First-principles data

Cs2UI2Cl4 (I4/mmm) | r2SCAN+U shifted to the HSE06 gap | long-wavelength refractive index: 1.75 | high-frequency relative permittivity: 3.07 | real refractive index (589 nm): 1.79 | long-wavelength birefringence: 0.045 | optical birefringence at 589 nm: 0.055 | Abbe number: 27